CdSe₂TeZn₂ in Cmc2₁, orthorhombic by PBEsol => volume of the conventional unit cell 620.3 Å³, number of formula units Z 4, volume per atom 25.85 Å³
SrGeO3 in Pm-3m by r2SCAN => unit cell volume (Z = 1) 55.00 Å³, volume per atom 11.00 Å³
VWSi₄ (vanadium tungsten silicide) in C2/m, monoclinic by LDA => unit cell volume 153.1 Å³, number of formula units Z 2, volume per atom 12.76 Å³
B₂BiCaGaO₇ in Cmm2, orthorhombic by r2SCAN => unit cell volume (Z = 4) 527.0 Å³